Computed values

| Compound | Symmetry | Theory | Cell volume (hexagonal axes, Z = 6) [Å³] |
|---|---|---|---|
| calcite-type indium borate | R-3c, rhombohedral | PET-OMat-S (machine-learned potential) | 326.9 |